Simulation summary

Q: What does DFT-PBEsol give for HfTeH$_{2}$ in No. 160?
A: The volume of the conventional unit cell (hexagonal axes, Z = 3) is 159.7 Å³.

Task: estimate the Stillinger-Weber (force field) result for ordered Cd$_{0.5}$Hg$_{0.5}$Te in No. 160.
Answer: conventional cell volume (hexagonal axes, 12 atoms) 406.1 Å³

Task: estimate the DFT-r2SCAN result for InGa$_{2}$B$_{2}$As$_{5}$ in No. 160.
Answer: unit cell volume (hexagonal axes) 604.2 Å³, number of atoms in the cell 30 and volume per atom 20.14 Å³

Q: What does PET-OMAD-S (machine-learned potential) give for the lead zirconium tin oxide Pb$_{2}$ZrSnO$_{6}$ in No. 123?
A: The unit cell volume is 138.5 Å³, the number of atoms in the cell is 10 and the volume per atom is 13.85 Å³.